Calculated properties

At the r2SCAN level, LiLaP4O12 (space group C2/c, No. 15) shows a CB1–CB2 separation of 0.00 eV, a hole effective mass of 32 m0, a density of states effective mass of holes of 22 m0, an effective density of states in the valence band at room temperature of 2.7e+21 per cm³ and a splitting of the top two valence bands of 0.00 eV.